First-principles data

We ran r2SCAN+rVV10 on C13H10BrClN2PdS (P-1) and found that its minimum nitrogen–palladium bond distance d_min is 1.98 Å and its minimum palladium–bromine bond distance d_min is 2.43 Å.
We ran r2SCAN+U on CoP2O7 (P2_1) and found that its minimum phosphorus–oxygen bond distance d_min is 1.49 Å and its minimum cobalt–oxygen bond distance d_min is 1.93 Å.
When Rb3TlCr2O8 (P-3m1) is calculated with DFT-r2SCAN, the minimum chromium–oxygen bond distance d_min is 1.62 Å, the minimum thallium–oxygen bond distance d_min is 2.69 Å and the minimum rubidium–oxygen bond distance d_min is 2.73 Å.
We ran DFT-r2SCAN on CaLaPdSi3 (Fmmm) and found that its shortest Si–Si bond length is 2.37 Å, its minimum palladium–silicon bond distance d_min is 2.38 Å, its minimum lanthanum–silicon bond distance d_min is 3.20 Å and its minimum calcium–silicon bond distance d_min is 3.22 Å.
We ran r2SCAN+rVV10 on NH3 (P2_13) and found that its minimum nitrogen–hydrogen bond distance d_min is 1.02 Å.
We ran DFT-r2SCAN on Yb4(AsO2)2(AsO3)(AsO4) (P1) and found that its minimum arsenic–oxygen bond distance d_min is 1.69 Å and its minimum ytterbium–oxygen bond distance d_min is 2.21 Å.
We ran DFT-r2SCAN on EuPaO4 (R-3m) and found that its minimum protactinium–oxygen bond distance d_min is 2.17 Å and its minimum europium–oxygen bond distance d_min is 2.42 Å.
When BaCaSi (Pnma) is calculated with DFT-r2SCAN, the minimum calcium–silicon bond distance d_min is 3.09 Å and the minimum barium–silicon bond distance d_min is 3.39 Å.
When C8H3B2Br4MnO3 (P-1) is calculated with r2SCAN+rVV10, the minimum hydrogen–carbon bond distance d_min is 1.08 Å, the minimum carbon–oxygen bond distance d_min is 1.15 Å, the shortest C–C bond length is 1.40 Å, the minimum boron–carbon bond distance d_min is 1.53 Å, the minimum manganese–carbon bond distance d_min is 1.78 Å and the minimum boron–bromine bond distance d_min is 1.91 Å.
When Au2CuAl (I-4m2) is calculated with DFT-r2SCAN, the minimum gold–aluminum bond distance d_min is 2.70 Å and the minimum gold–copper bond distance d_min is 2.70 Å.
We ran r2SCAN+rVV10 on C4H14F5N2Sc (Ibam) and found that its minimum nitrogen–hydrogen bond distance d_min is 1.02 Å, its minimum hydrogen–carbon bond distance d_min is 1.09 Å, its minimum hydrogen–fluorine bond distance d_min is 1.62 Å and its minimum scandium–fluorine bond distance d_min is 2.00 Å.
We ran DFT-r2SCAN on BaSr (P21/m) and found that its minimum barium–strontium bond distance d_min is 4.23 Å.
We ran DFT-r2SCAN on La5Cu5O13 (P4/m) and found that its minimum copper–oxygen bond distance d_min is 1.89 Å and its minimum lanthanum–oxygen bond distance d_min is 2.51 Å.
When SrPa2PuO8 (I-4m2) is calculated with DFT-r2SCAN, the minimum protactinium–oxygen bond distance d_min is 2.30 Å, the minimum plutonium–oxygen bond distance d_min is 2.35 Å and the minimum strontium–oxygen bond distance d_min is 2.47 Å.
When ScMn3Ge2 (P63/mmc) is calculated with DFT-r2SCAN, the minimum manganese–germanium bond distance d_min is 2.49 Å, the shortest Mn–Mn bond length is 2.64 Å and the minimum scandium–germanium bond distance d_min is 2.89 Å.
We ran r2SCAN+rVV10 on B2H6 (P2_1/c) and found that its minimum boron–hydrogen bond distance d_min is 1.19 Å.